Computed values

Formula & Space group & Functional & Remark & Result \\
\hline
TiIrSi & Pnma & r²SCAN & - & conventional cell volume 174.0 Å³; number of formula units Z 4 \\
Ba2TiRuO6 & P4/mmm & PBEsol & - & conventional cell volume (Z = 1) 125.5 Å³; volume per atom 12.55 Å³ \\
monoclinic O$_8$ScTa$_2$Y & C2 & SevenNet-l3i5+D3(BJ) (machine-learned potential) & - & volume of the unit cell (Z = 2) 281.8 Å³ \\
monoclinic Ga$_{24}$In$_7$O$_{48}$Y & Cm & B3LYP & - & volume of the unit cell 1966 Å³; number of formula units Z 2; volume per atom 12.29 Å³ \\
rock-salt germanium selenide & - & HSE06 & doubtful: the cell's symmetry or starting geometry may have kept it from a lower structure & unit cell volume 177.0 Å³; number of atoms in the cell 8 \\
tetragonal CHfNZr & I-4m2 & r²SCAN & - & cell volume (16 atoms) 196.7 Å³ \\
rhombohedral Co$_3$CuW$_2$ & R-3m & r²SCAN & - & volume of the conventional unit cell (hexagonal axes) 223.7 Å³; number of atoms in the cell 18; volume per atom 12.43 Å³ \\
HfTe & I41md & HSE06 & - & unit cell volume 186.1 Å³; number of atoms in the cell 8; volume per atom 23.26 Å³ \\